Calculated properties

CuZn2GaS4 [I-4]
functional: r2SCAN meta-GGA
volume of the unit cell: 305.3 Å³
number of atoms in the cell: 16
volume per atom: 19.08 Å³

CdZn2Te3 [Cc]
functional: HSE06 hybrid DFT
conventional cell volume (Z = 4): 743.8 Å³